{"compound": "PaRhIr2Au2", "space_group": "C2/m", "method": "LDA", "unit cell volume [Å³]": 781.9, "number of atoms in the cell": 48}